First-principles data

compound & space group & case & theory & remark & result \\
\hline
zinc-blende GaAs & F-43m & O on As's site next to Te on As's site & DFT-HSE06 & - & net spin magnetic moment ms at defect charge +2 0 μ_B \\
zircon-type ZrSiO4 & - & N-on-O substitution (NO) & DFT-HSE06 & - & net spin magnetic moment ms at defect charge +2 1 μ_B; net spin magnetic moment ms at defect charge +1 0 μ_B; net spin magnetic moment ms at defect charge 0 1 μ_B; net spin magnetic moment ms at defect charge -1 0 μ_B \\
carbon (C) & Fd-3m, no. 227 & B–Si defect pair (BC–SiC) & DFT-HSE06 & - & net spin magnetic moment ms at defect charge +1 0 μ_B; net spin magnetic moment ms at defect charge 0 1 μ_B; net spin magnetic moment ms at defect charge -1 0 μ_B \\
4H-silicon carbide & P6_3mc, no. 186 & As–P defect pair (AsSi–PC) & DFT-HSE06 & As_Si–P_C(+2) can rearrange into a lower defect & net spin magnetic moment ms at defect charge +2 0 μ_B \\
rhombohedral lanthanum aluminate & R-3c, no. 167 & Si–vacancy defect pair (SiAl–VAl) & DFT-HSE06 & - & net spin magnetic moment ms at defect charge -2 0 μ_B \\
diamond cubic Si & Fd-3m & Sb on Si's site next to interstitial Si & DFT-HSE06 & - & net spin magnetic moment ms at defect charge +3 0 μ_B; net spin magnetic moment ms at defect charge +2 1 μ_B; net spin magnetic moment ms at defect charge 0 1 μ_B \\
zincblende aluminum arsenide & - & O–Te defect pair (OAs–TeAs) & DFT-HSE06 & the host may rearrange around O_As–Te_As(0) & net spin magnetic moment ms at defect charge 0 0 μ_B \\
bixbyite indium oxide & - & N–Ti defect pair (NO–TiIn) & DFT-HSE06 & N_O–Ti_In(+5) may not be converged & net spin magnetic moment ms at defect charge +5 1 μ_B \\
monoclinic hafnium oxide & - & In–Sc defect pair (InHf–ScHf) & DFT-HSE06 & - & net spin magnetic moment ms at defect charge 0 2 μ_B; net spin magnetic moment ms at defect charge -1 1 μ_B; net spin magnetic moment ms at defect charge -2 0 μ_B \\
wurtzite GaN & P63mc & As on N's site next to As on N's site & DFT-HSE06 & - & net spin magnetic moment ms at defect charge +2 0 μ_B; net spin magnetic moment ms at defect charge +1 1 μ_B; net spin magnetic moment ms at defect charge 0 0 μ_B \\
rutile tin dioxide & P4_2/mnm, no. 136 & N–vacancy defect pair (NO–VO) & DFT-HSE06 & - & net spin magnetic moment ms at defect charge +2 1 μ_B; net spin magnetic moment ms at defect charge +1 0 μ_B \\
hexagonal La2O3 & P-3m1 & Hf on La's site next to a vacancy of O & DFT-HSE06 & - & net spin magnetic moment ms at defect charge +2 1 μ_B \\
HfZrO4 & Pc & La on Hf's site next to Sr on Hf's site, an ordered alloy & DFT-HSE06 & the host may rearrange around La_Hf–Sr_Hf(+2); another spin is within 0.1 eV & net spin magnetic moment ms at defect charge +2 3 μ_B \\
alpha-quartz silica & - & Hf–S defect pair (HfSi–SO) & DFT-HSE06 & - & net spin magnetic moment ms at defect charge +1 1 μ_B; net spin magnetic moment ms at defect charge 0 0 μ_B \\
β-gallium oxide & - & S–H defect pair (S_O–H_i) & DFT-HSE06 & S_O–H_i(+5) may not be converged; the host may rearrange around S_O–H_i(+5) & net spin magnetic moment ms at defect charge +5 0 μ_B \\
cubic Sc2O3 & Ia-3 & Zr on Sc's site next to a vacancy of Sc & DFT-HSE06 & - & net spin magnetic moment ms at defect charge -2 0 μ_B \\